First-principles data

the MgGeP$_2$ (001) [I-42d]/BaZrO$_3$ (100) [Pm-3m] heterointerface was studied in r2SCAN+rVV10 with HSE06 band edges, where its valence offset (film less substrate) equals 2.94 eV and its conduction offset (film less substrate) equals 0.350 eV.

Within r2SCAN+rVV10, the InGaSb$_2$ (100) [P-4m2] [zincblende (110)]/CdZnTe$_2$ (100) [P-4m2] [zincblende (110)] heterointerface (remark: not checked against measurements) is found to have a valence offset (film less substrate) of 0.68 eV and a conduction offset (film less substrate) of -0.58 eV.

F-43m AlSb(110) on F-43m ZrCoBi(110) was studied in r2SCAN+rVV10 with HSE06 band edges, where its valence offset (film less substrate) equals -0.36 eV and its conduction offset (film less substrate) equals -0.10 eV.

the Ca$_3$V$_2$O$_8$ (100) [C2/m]/Mg$_2$PN$_3$ (100) [Cmc2$_1$] heterointerface was studied in r2SCAN+rVV10 with HSE06 band edges, where its valence offset (film less substrate) equals -2.28 eV and its conduction offset (film less substrate) equals -2.43 eV.